{"compound": "HgCdO2(100) (C2/m)/GaN(10-10) (P63mc)", "method": "r2SCAN+rVV10 with HSE06 band edges", "valence offset (film less substrate) [eV]": 0.49, "conduction offset (film less substrate) [eV]": -0.86}